Calculated properties

MoS2, doped with 10^19.4 cm⁻³ Nb, grown at 1100 °C with anion share 0.9 by HSE06 defect energies with mass action → log10 of the holes per cm³ 18.29, log10 of the solubility per cm³ 20.69, supersaturation -0.891 eV
GaAs grown in a hydrogen ambient (10^−1 bar, 520 °C, anion share 0.6) with Zn at a doping level of 10^18.1 cm⁻³ and given a post-growth anneal at 400 °C by HSE (33% exact exchange) defect energies in mass action → log10 of the holes per cm³ 18.03, supersaturation -0.411 eV
WSe2, doped with 10^17.1 cm⁻³ Nb, grown at 1000 °C with anion share 0.3 and 10^−3.5 bar of hydrogen, annealed at 425 °C by our DFT code (r2SCAN) → log10 of the holes per cm³ 17.02, supersaturation -1.55 eV
Si with 5% Ge, doped with 10^18.1 cm⁻³ B, grown at 650 °C with 10^−1 bar of hydrogen, annealed at 300 °C by VASP (PBEsol) → log10 of the holes per cm³ 18.07
P-doped CdTe (10^17.2 cm⁻³) grown at 1000 °C with an anion share of 0.2 by our DFT code (r2SCAN) → log10 of the holes per cm³ 17.72, acceptor level 0.0498 eV, supersaturation -1.14 eV
Ti-doped MoTe₂ (10^16.5 cm⁻³) grown at 725 °C with an anion share of 1 by HSE06 defect energies with mass action → log10 of the holes per cm³ 16.48
SiGe:Ga (5% Ge, N_Ga = 10^18.78 cm⁻³, T_growth = 900 °C) by our DFT code (r2SCAN) → log10 of the holes per cm³ 18.77, log10 of the solubility per cm³ 20.17, supersaturation -0.489 eV
Zn-doped GaP (10^18.5 cm⁻³) grown at 1000 °C with an anion share of 1 by VASP (PBEsol with hybrid band edges) → log10 of the holes per cm³ 17.82, log10 of the solubility per cm³ 19.35, supersaturation -0.348 eV
Zn-doped GaSb (10^19.9 cm⁻³) grown at 500 °C with an anion share of 0.55 by VASP (PBEsol) → log10 of the holes per cm³ 19.90, log10 of the compensating charge per cm³ 13.74, log10 of the solubility per cm³ 20.57, supersaturation -0.391 eV
Cd-doped GaSb (10^19 cm⁻³) grown at 400 °C with an anion share of 0.65 by VASP (PBEsol with hybrid band edges) → log10 of the holes per cm³ 19.00, log10 of the compensating charge per cm³ 13.33, supersaturation -0.0778 eV
Nb-doped WS₂ (10^20.46 cm⁻³) grown at 1100 °C with an anion share of 0.85 by VASP (PBEsol with hybrid band edges) → log10 of the holes per cm³ 20.46, supersaturation -0.0526 eV
CuI with a CuBr content of 10% and sulfur doping of 10^18 cm⁻³, for a growth temperature of 250 °C and an anion share of 1 by VASP (PBEsol with hybrid band edges) → log10 of the holes per cm³ 19.04, acceptor level 0.354 eV, log10 of the compensating charge per cm³ 17.83, log10 of the solubility per cm³ 18.44, supersaturation -0.0235 eV